DFT results

PdAs2S4 (space group R-3m, rhombohedral) | r2SCAN+rVV10 | unit-cell volume (hexagonal axes): 1435 Å³ | number of formula units Z: 9